[r2SCAN meta-GGA] orthorhombic Ga2GeV12S24 [No. 44]: electrons per atom (filled shells, Ga 4s) = 1.0, band centre from the valence band top (filled shells, Ga 4s) = -8.68 eV, electrons per atom (filled shells, Ga 4p) = 1.7, electrons per atom (filled shells, Ge 4s) = 1.3, band centre from the valence band top (filled shells, Ge 4s) = -11.12 eV, electrons per atom (filled shells, Ge 4p) = 2.1
[r2SCAN meta-GGA] Sc4CSe2S [P2/m]: electrons per atom (filled shells, Sc 3d) = 1.8, band centre from the Fermi level (filled shells, Sc 3d) = -3.33 eV, electrons per atom (filled shells, C 2p) = 3.5, band centre from the Fermi level (filled shells, C 2p) = -2.65 eV, electrons per atom (filled shells, Se 4p) = 4.8, band centre from the Fermi level (filled shells, Se 4p) = -4.39 eV
[r2SCAN meta-GGA] orthorhombic CaMg2Sn3 [No. 65]: electrons per atom (filled shells, Sn 5s) = 1.7, band centre from the Fermi level (filled shells, Sn 5s) = -7.16 eV, electrons per atom (filled shells, Sn 5p) = 3.3, band centre from the Fermi level (filled shells, Sn 5p) = -2.63 eV
[r2SCAN meta-GGA] tetragonal Mn2Co4Sn2C [No. 139]: electrons per atom (filled shells, Sn 5p) = 3.0, band centre from the Fermi level (filled shells, Sn 5p) = -4.11 eV, electrons per atom (filled shells, C 2p) = 3.5, band centre from the Fermi level (filled shells, C 2p) = -4.92 eV